Q: What does r2SCAN and r2SCAN+rVV10 give for C7H3KN2O6 in C2/c, #15?
A: The highest polar longitudinal frequency is 3220 cm-1.

Q: What does r2SCAN meta-GGA give for SrHfN2 in P4/nmm, #129?
A: The highest polar longitudinal frequency is 775 cm-1.

Q: What does r2SCAN meta-GGA give for Tl3AsO4 in P63?
A: The highest polar longitudinal frequency is 811 cm-1.

Task: estimate the r2SCAN and r2SCAN+rVV10 result for CaMg5Bi4 in P-3m1, #164.
Answer: highest polar longitudinal frequency 245 cm-1

Q: What does r2SCAN meta-GGA give for LaGaO3 (lanthanum gallium oxide) in Imma, #74?
A: The highest polar longitudinal frequency is 669 cm-1.

Q: What does r2SCAN meta-GGA give for RbGeB3O7 in Pna21, #33?
A: The highest polar longitudinal frequency is 1525 cm-1.

Q: What does r2SCAN+U and HSE06 give for LaCoIrO6 in P312?
A: The highest polar longitudinal frequency is 708 cm-1.

Q: What does PBEsol+U give for alpha-nickel(II) molybdate in C2/m, #12?
A: The highest polar longitudinal frequency is 1013 cm-1.

Task: estimate the r2SCAN meta-GGA result for Ba3CaNb2O9 (barium calcium niobate) in P-3m1, #164.
Answer: highest polar longitudinal frequency 820 cm-1

Task: estimate the r2SCAN meta-GGA result for Ba2As2O7 in P-1.
Answer: highest polar longitudinal frequency 925 cm-1

Q: What does r2SCAN and r2SCAN+rVV10 give for C5H9N2O8Tb in C2221, #20?
A: The highest polar longitudinal frequency is 3483 cm-1.

Task: estimate the r2SCAN meta-GGA result for Ba5V3O12F in P63/m, #176.
Answer: highest polar longitudinal frequency 895 cm-1

Q: What does r2SCAN meta-GGA give for Cu3VSe2S2 in Cmm2, #35?
A: The highest polar longitudinal frequency is 448 cm-1.

Task: estimate the r2SCAN and r2SCAN+rVV10 result for In2ZrF6 in C2/m (remark: has imaginary modes).
Answer: highest polar longitudinal frequency 583 cm-1

Q: What does r2SCAN meta-GGA give for La3ScO6 in Cmc21?
A: The highest polar longitudinal frequency is 647 cm-1.

Q: What does r2SCAN and HSE06 give for Na4PuO4(OH)3·2H2O in P-1, #2?
A: The highest polar longitudinal frequency is 3748 cm-1.

Q: What does r2SCAN and r2SCAN+rVV10 give for Ba2SmInSe5 in Cmc21, #36?
A: The highest polar longitudinal frequency is 248 cm-1.

Task: estimate the r2SCAN meta-GGA result for Ca2MgWN4 in Pmn21.
Answer: highest polar longitudinal frequency 926 cm-1

Q: What does r2SCAN and HSE06 give for BiRuF6 in R-3, #148?
A: The highest polar longitudinal frequency is 584 cm-1.

Task: estimate the r2SCAN and r2SCAN+rVV10 result for KNdSiS4 in P21, #4.
Answer: highest polar longitudinal frequency 596 cm-1

Task: estimate the r2SCAN meta-GGA result for monoclinic zirconium(IV) molybdate in C2/c, #15.
Answer: highest polar longitudinal frequency 1024 cm-1

Task: estimate the r2SCAN and r2SCAN+rVV10 result for Sn2TeSe6 in C2/m, #12.
Answer: highest polar longitudinal frequency 252 cm-1

Q: What does r2SCAN+rVV10 and HSE06 give for CsCuUSe3 in Cmcm, #63?
A: The highest polar longitudinal frequency is 228 cm-1.

Q: What does r2SCAN and r2SCAN+rVV10 give for CdMoTeO6 in P-421m?
A: The highest polar longitudinal frequency is 974 cm-1.